| compound | space group | case | theory | remark | magnetic moment [Bohr magnetons per atom] |
|---|---|---|---|---|---|
| BaNi3Ag2 | P6/mmm | - | r2SCAN | - | 0.16 |
| Zn4MnTe5 (zinc manganese telluride) | No. 156 | - | r²SCAN+rVV10 | - | 0.00 |
| AgW23N48 (silver tungsten nitride) | No. 5 | - | r2SCAN | - | 0.07 |
| LaCrF6 (lanthanum chromium fluoride) | No. 225 | (001) face, film 8.4 angstroms in thickness | HSE12s | - | 0.38 |
| NdGaSb2 (neodymium gallium antimonide) | No. 122 | - | r2SCAN | 4f moments left out | 0.00 |
| RbBa2AgHg2Se2S2F2 | No. 8 | - | r²SCAN+rVV10 | - | 0.00 |
| LaGdO2I2 | No. 99 | - | r²SCAN+rVV10 | - | 0.00 |
| Zr3Be3Si2B | No. 43 | - | r2SCAN | - | 0.00 |